Calculations on the a-Ta0.6Al0.4O2.1/Si interface with dielectric-dependent PBE0 (remark: a learned potential made the glass; this method failed its lab check) yield a theoretical Eg of the dielectric of 6.366 eV.
With r2SCAN, we obtain for TlCdScF6 (Imma) a theoretical energy band gap of 5.21 eV.
With r2SCAN+rVV10, we obtain for WMo3Te2Se6 (P-6m2) (at T = 300 K) an a-axis lattice thermal conductivity of 41 W/(m K), a lattice thermal conductivity κl in the b direction of 41 W/(m K) and a κph ∥ c of 0.97 W/(m K).
Calculations on rhombohedral Al4C3 with r2SCAN yield a valence band edge slope dE_v/dT at 300 K with fixed lattice parameters of 0.17 meV/K, a VBM ZPR (fixed lattice) of 128 meV and a VB edge energy shift ΔEv at 300 K excluding lattice expansion of 155 meV.
With HSE06, we obtain for Na4Cr2O8·3H2O (Fdd2) a theoretical energy band gap of 4.50 eV.
With HSE06, we obtain for LiYOSe (P4/nmm) a theoretical minimum vertical gap between the valence and conduction bands of 3.58 eV and a theoretical E_gap with SO coupling of 3.45 eV.
Calculations on CaRh2Bi2 (P2_1/m) with r2SCAN yield a first-neighbor distance r(Rh–Bi) of 2.65 Å and a first-neighbor distance r(Ca–Rh) of 3.02 Å.
Calculations on CaCu5-type ThIr5 with r2SCAN yield a color coordinate L* of 84, a colour parameter a* of 2, a b* value of 6 and a C*ab of 7.
With r2SCAN+rVV10, we obtain for the B20 PdGa(100)/cubic Lu2Ti2O7(100) interface (remark: this method failed a lab check: work of separation) a work of separation W_sep of 0.88 J m⁻².
With r2SCAN, we obtain for ScHf2Zr (Imm2) a mean imaginary dielectric constant ε₂ due to interband transitions at wavelengths of 800 to 2500 nm of 37.
With r2SCAN+rVV10, we obtain for Li4ErTm3Te8 (R-3m) (remark: 4f levels left out) a distance to the convex hull of 3 meV atom⁻¹, a crystallographic density Dx of 6.46 g/cm³ and a ΔHf (incl. SOC) of -1.491 eV per atom.
With r2SCAN, we obtain for Ca2MgWN4 (Pmn21) a Frohlich constant for electrons of 1.91, an Eb (electron polaron) of 134 meV, a polaron-renormalized electron effective mass of 2.0 m_e, a hole Fröhlich coupling constant of 2.66, a hole polaron binding energy of 189 meV and a hole effective mass including the polaron correction of 4.7 m_e.